r²SCAN+rVV10 run on Cs2IrOCl5 (Cmcm), T/K = 300 finished: single-grain lattice thermal conductivity κ_l (a axis, 100 nm grain) = 0.48 W m⁻¹ K⁻¹, single-grain lattice thermal conductivity κ_l (b axis, 100 nm grain) = 0.31 W m⁻¹ K⁻¹, c-axis lattice thermal conductivity of a single 100 nm grain = 0.35 W m⁻¹ K⁻¹